{"formula": "NiIrO4", "sg": "Cmmm, no. 65", "xc": "Meep, on r²SCAN", "wire grid polarizer contrast ratio at 193 nm [dB]": 27.9, "optical transmission through the wire-grid polarizer (WGP) at 193 nm [%]": 28}
{"formula": "TlGa3Al4I16", "sg": "P1", "xc": "Meep, on r²SCAN with the gap of HSE06", "wire grid polarizer contrast ratio at 193 nm [dB]": 51.0, "optical transmission through the wire-grid polarizer (WGP) at 193 nm [%]": 28}
{"formula": "double perovskite NaLa2OsO6", "xc": "Meep, on r²SCAN with the gap of HSE06", "wire grid polarizer contrast ratio at 193 nm [dB]": 6.7, "optical transmission through the wire-grid polarizer (WGP) at 193 nm [%]": 66}
{"formula": "K8Ba4Y4Se11SI3Br", "sg": "P2_1/m, no. 11", "xc": "Meep, on r²SCAN with the gap of HSE06", "wire grid polarizer contrast ratio at 193 nm [dB]": 45.2, "optical transmission through the wire-grid polarizer (WGP) at 193 nm [%]": 27}